Simulation summary

## YCu₂ intermetallic in P6/mmm, #191
DFT-r2SCAN results
density: 6.57 g/cm³
cohesive energy: 4.21 eV/atom
states at Fermi level: 0.509 per eV per atom

## Ta3NiH in P42/mmc
DFT-r2SCAN results
density: 14.64 g/cm³
energy above competing phases: 214 meV/atom
cohesive energy: 6.20 eV/atom
states at Fermi level: 0.94 per eV per atom

## Zr₆PbBi intermetallic in C2, #5
DFT-r2SCAN results
density: 8.28 g/cm³
energy above competing phases: 15 meV/atom
cohesive energy: 5.18 eV/atom
states at Fermi level: 0.72 per eV per atom

## Rb3PS4 in Pnma
r2SCAN+rVV10 results
density: 2.97 g/cm³
energy above competing phases: -83 meV/atom
cohesive energy: 3.50 eV/atom

## cesium potassium scandium fluoride (Cs₂KScF₆) in Fm-3m, #225
DFT-r2SCAN results
density: 3.99 g/cm³
energy above competing phases: -42 meV/atom

## rubidium phosphide (Rb₂P₃) in Fmmm, #69
r2SCAN+rVV10 results
density: 2.81 g/cm³
energy above competing phases: -46 meV/atom
cohesive energy: 3.03 eV/atom

## lithium titanium oxide (Li₂TiO₃) in Cmcm, #63
DFT-PBE results
density: 2.85 g/cm³
cohesive energy: 5.60 eV/atom
measured: Li2TiO3 (C2/c): density = 3.43 g/cm³

## Th2SnN2Br in P4/nmm
DFT-r2SCAN results
density: 8.42 g/cm³
energy above competing phases: -53 meV/atom
cohesive energy: 6.12 eV/atom
states at Fermi level: 0.13 per eV per atom

## Cs₂FeO(SO₄)F in P2₁/m, #11
r2SCAN+U results
density: 4.16 g/cm³
energy above competing phases: 73 meV/atom

## SbSe₂I₇ in P2₁/m, #11
r2SCAN+D4 results
density: 4.91 g/cm³
energy above competing phases: 82 meV/atom

## Si₂H₃O(OH)Cl₂ in P1, #1
r2SCAN+rVV10 results
density: 1.78 g/cm³
energy above competing phases: 117 meV/atom
cohesive energy: 3.91 eV/atom

## sodium cadmium antimonide (NaCdSb) in Pnma, #62
DFT-r2SCAN results
density: 5.29 g/cm³
cohesive energy: 2.01 eV/atom

## Sr4PNI2 in P2/m
DFT-r2SCAN results
density: 4.35 g/cm³
energy above competing phases: 48 meV/atom
cohesive energy: 3.68 eV/atom

## Bi3SbS2TeSe3 in Cm
r2SCAN+D3(BJ) results
density: 6.852 g/cm³
mean distance to the nearest neighbour: 2.826 Å
lattice constant a: 19.59 Å
lattice constant b: 4.116 Å
lattice constant c: 7.129 Å
β of the conventional cell: 96.86 °

## CsKPa2Se6 in R32
r2SCAN+rVV10 results
density: 5.67 g/cm³
cohesive energy: 4.75 eV/atom

## KIOF₄ in Cm, #8
DFT-r2SCAN results
density: 3.51 g/cm³
energy above competing phases: 23 meV/atom
cohesive energy: 3.06 eV/atom